DFT results

RbClF [I4/mmm]; DFT (PBEsol); cell volume (12 atoms) 291.4 Å³; volume per atom 24.28 Å³
samarium oxide (Sm₂O₃) [C2/m, no. 12]; rVV10; cell volume (30 atoms) 463.5 Å³
V₂MoO₇ [P-1, no. 2]; r²SCAN+U+rVV10; cell volume (Z = 4) 421.6 Å³
W2Mo2Se7Te [Pm]; PET-OMAD-S+D3(BJ) (machine-learned potential); cell volume 231.6 Å³; number of formula units Z 1
YCu₈Ag₃ [R3m, no. 160]; DFT (r2SCAN); cell volume (hexagonal axes, Z = 3) 512.6 Å³
BaPb8As6 [R-3]; r²SCAN+rVV10; cell volume (hexagonal axes) 1365 Å³; number of formula units Z 3; volume per atom 30.33 Å³
Hf₄RuAlC₂ [P-6m2, no. 187]; hybrid DFT (HSE06); cell volume (Z = 1) 126.8 Å³; volume per atom 15.85 Å³
Cu₂ZrS₃ [P2₁/m, no. 11]; DFT (LDA) (remark: doubtful: it relaxed to a cell whose proportions differ from the given one's by over 8%); cell volume (12 atoms) 208.5 Å³; volume per atom 17.38 Å³
CsRbKBi [F-43m]; r²SCAN+rVV10; cell volume (16 atoms) 686.7 Å³; volume per atom 42.92 Å³
Cd₂Al [Cmmm, no. 65]; SG4; cell volume (12 atoms) 237.9 Å³
Ag₂Au [I4/mmm, no. 139]; SCAN; cell volume 101.7 Å³; number of atoms in the cell 6
barium hydride (BaH₂) [Fm-3m, no. 225]; SCAN; cell volume (12 atoms) 255.7 Å³
La₂IrSn₄ [Amm2, no. 38]; SevenNet-0 (machine-learned potential); cell volume (Z = 2) 381.3 Å³; volume per atom 27.24 Å³
NiTe [P4/nmm]; r²SCAN+rVV10; cell volume (4 atoms) 83.04 Å³
CaTiO₂S [P4/mmm, no. 123]; DFT (LDA); cell volume 70.54 Å³; number of formula units Z 1
Zr₆ZnTl [P4/mmm, no. 123]; DFT (r2SCAN); cell volume 171.4 Å³; number of atoms in the cell 8